DFT results

HSE06 + SOC run on orthorhombic Sr2SnSeS3 (Ama2, no. 40), hole carriers finished: absolute Seebeck coefficient S(T = 300 K) at doping level N = 1e+18 cm⁻³ = 582 μV/K, absolute Seebeck coefficient S(T = 300 K) at doping level N = 1e+19 cm⁻³ = 385 μV/K, absolute Seebeck coefficient S(T = 300 K) at doping level N = 1e+20 cm⁻³ = 197 μV/K, absolute Seebeck coefficient S(T = 300 K) at doping level N = 1e+21 cm⁻³ = 65 μV/K